DFT results

[r²SCAN] wurtzite BP, +0.75% biaxial strain in the (11-20) plane: lowest zone-center optical phonon frequency (negative if imaginary) = 224.9 cm^-1
[PET-OMat-S (machine-learned potential)] Ni3InSn2 [P6/mmm], +1.5% biaxial strain in the (0001) plane: lowest zone-center optical phonon frequency (negative if imaginary) = 74.87 cm^-1
[GGA-PBEsol] Ba4Ru2SO7 [C2/m]: lowest zone-center optical phonon frequency (negative if imaginary) = -70.40 cm^-1
[MACE-MPA-0 (machine-learned potential)] Al5Rh3Ru2 [P4/mmm]: lowest zone-center optical phonon frequency (negative if imaginary) = 80.02 cm^-1